| Formula | Space group | Theory | Result |
|---|---|---|---|
| MgSnTe2 | P3m1 | SevenNet-l3i5 (machine-learned potential) | volume of the conventional unit cell (Z = 1) 142.4 Å³; volume per atom 35.59 Å³ |
| GeBiSbS4 | I-4m2 | DFT-PBEsol | volume of the conventional unit cell 323.3 Å³; number of formula units Z 2 |
| hcp vanadium | - | DFT-PBE | volume of the conventional unit cell 27.82 Å³; number of atoms in the cell 2 |
| Ti3GaC | Cmcm | DFT-r2SCAN | volume of the conventional unit cell 281.0 Å³; number of atoms in the cell 20 |